DFT results

compound; symmetry; system; functional; remark; result
rock-salt ScN; Fm-3m; holes; r²SCAN + SOC; The undoped crystal's own electrons and holes change the coefficient by 10 μV/K or more up to 10¹⁹ per cm³ at 600 K and up to 10²⁰ at 900 K, and the second set's often at heavier doping and lower temperature too. Those values, of which some even have their sign reversed, hang on the gap, and on giving electrons and holes the same relaxation time. r2SCAN usually makes a gap too narrow. HSE06 gives these bands a gap of 0.91 eV; "maximum PF/τ at 300 K 9.5 ×10¹⁰ W/(m K² s); maximum PF/τ at 600 K 27 ×10¹⁰ W/(m K² s); maximum PF/τ at 900 K 49 ×10¹⁰ W/(m K² s)"
C3H7NO2S; P21/c; -; r²SCAN+rVV10; -; ΔH_f -0.5 eV per atom
Mg₂VNi₉; P4/mmm, No. 123; -; r2SCAN meta-GGA; -; "unscreened intraband plasma energy 2.94 eV; lowest of the three principal unscreened plasma energies 2.34 eV; lowest bulk plasmon energy 10.64 eV; localized surface plasmon resonance quality factor −ε_1/ε_2 at 633 nm 0.47; solar absorptance of an opaque sample 31 %; luminous transmittance of a 10 nm thick film 15 %"
Rb2BaPu2O7; I4/mmm; -; r²SCAN+U; -; ΔH_f -2.8 eV per atom